Calculations on Sc4ZrAg5 (P4/mmm, No. 123) with r2SCAN yield a unit-cell volume of 199.5 Å³ and a number of formula units Z of 1. Calculations on Ca5Lu3As6 (R3) with r2SCAN yield a unit cell volume (hexagonal axes) of 1000 Å³ and a number of formula units Z of 3. Calculations on InGa2P3 (I-4m2, No. 119) with HSE06 yield a volume of the conventional unit cell of 264.4 Å³ and a number of formula units Z of 2. Calculations on La3SbS2 (Immm, No. 71) with r2SCAN+rVV10 yield a cell volume (12 atoms) of 341.2 Å³. With PBE, we obtain for LaY4Co2 (C2/c, No. 15) a cell volume of 717.1 Å³, a number of atoms in the cell of 28 and a volume per atom of 25.61 Å³. Calculations on silica (SiO2) (Ima2, No. 46) with non-SCC DFTB (tight binding) yield a unit cell volume of 402.6 Å³ and a number of atoms in the cell of 24. With PET-OMat-S (machine-learned potential), we obtain for RhPd (R-3m) a unit cell volume (hexagonal axes, 6 atoms) of 87.72 Å³. Calculations on Cu2InAlSeS3 (P1, No. 1) with r2SCAN yield a volume of the unit cell of 163.8 Å³ and a number of formula units Z of 1. Calculations on AuNi2Zn (I-4m2, No. 119) with WC yield a volume of the unit cell (Z = 2) of 100.9 Å³. With r2SCAN, we obtain for VIr3 (Pm-3m, No. 221) a volume of the unit cell of 55.28 Å³, a number of formula units Z of 1 and a volume per atom of 13.82 Å³. With r2SCAN+rVV10, we obtain for Cs4SnCl6 (P4/mnc, No. 128) a unit cell volume of 795.1 Å³, a number of formula units Z of 2 and a volume per atom of 36.14 Å³. Calculations on SrLaON (Pbcm) with r2SCAN yield a unit cell volume (16 atoms) of 335.5 Å³. Calculations on WPd3 (Pmmn) with PBEsol yield a unit cell volume (Z = 2) of 116.4 Å³ and a volume per atom of 14.56 Å³. Calculations on BaCaCr4O8 (Cmc21, No. 36) with PBE+U yield a volume of the conventional unit cell (56 atoms) of 767.2 Å³. With HSE06, we obtain for BST50 (BaSrTi2O6) (Fm-3m, No. 225) a unit cell volume of 488.4 Å³ and a number of atoms in the cell of 40. Calculations on Lu2AlSi2 (Immm) with r2SCAN yield a conventional cell volume (Z = 2) of 188.7 Å³. Calculations on geikielite (MgTiO3) (R-3) with rigid-ion Morse (force field) yield a conventional cell volume (hexagonal axes, 30 atoms) of 317.1 Å³. Calculations on LaCuZnGe2 (I-4m2, No. 119) with PET-OMat-S (machine-learned potential) yield a cell volume V (Z = 2) of 191.2 Å³. Calculations on MgAs2Te4 (R-3m) with r2SCAN+rVV10 yield a unit-cell volume (hexagonal axes, 21 atoms) of 586.1 Å³. With PET-OMAD-S (machine-learned potential), we obtain for BaTiAs2O8 (P-3m1) a cell volume of 185.3 Å³, a number of formula units Z of 1 and a volume per atom of 15.44 Å³. Calculations on Co6Pt (R-3, No. 148) with r2SCAN yield a unit-cell volume (hexagonal axes) of 242.6 Å³ and a number of atoms in the cell of 21. Calculations on ScZr4In (Cmmm) with HSEsol yield a unit cell volume of 270.5 Å³ and a number of formula units Z of 2. Calculations on Au2AgZn4 (R-3m, No. 166) with r2SCAN+SOC yield a conventional cell volume (hexagonal axes) of 346.2 Å³ and a number of formula units Z of 3. With r2SCAN, we obtain for Pb2GaTaO6 (R3, No. 146) a unit-cell volume (hexagonal axes, 30 atoms) of 378.9 Å³. With rev-vdW-DF2, we obtain for Ga2NP (P-3m1) a volume of the conventional unit cell of 53.30 Å³ and a number of formula units Z of 1. Calculations on TaSbO4 (Cc, No. 9) with r2SCAN yield a volume of the conventional unit cell (Z = 4) of 328.3 Å³ and a volume per atom of 13.68 Å³. Calculations on Sr3USc2As6 (C2/m, No. 12) with r2SCAN+rVV10 yield a unit-cell volume of 613.2 Å³ and a number of atoms in the cell of 24. With r2SCAN, we obtain for Cs8Mg4MoO4(SeO4)7·24H2O (P1, No. 1) a volume of the unit cell of 1541 Å³ and a number of formula units Z of 1. Calculations on LiOsO4 (I-4, No. 82) with PBE yield a conventional cell volume of 306.6 Å³, a number of formula units Z of 2 and a volume per atom of 25.55 Å³. With r2SCAN, we obtain for NbIrSi (Pnma, No. 62) a unit cell volume (Z = 4) of 177.6 Å³ and a volume per atom of 14.80 Å³. Calculations on strontium diazenide (SrN2) (I4/mmm, No. 139) with r2SCAN+D3(BJ) yield a unit cell volume (6 atoms) of 89.55 Å³ and a volume per atom of 14.93 Å³. With r2SCAN, we obtain for Hg3ZnSTe3 (Amm2, No. 38) a unit cell volume (16 atoms) of 499.1 Å³.